First-principles data

crystal  space group  system  theory  result
InAg3Mg2  Cmmm  Ga at the In position (Ga_{In}), 25% Ga  HSEsol  density of electronic states g(E) within roughly 0.4 eV on either side of the Fermi level 0.215 states/eV per atom
Co4Pt3  I4/mmm  -  DFT (r2SCAN)  net spin moment 1.24 μ_B/atom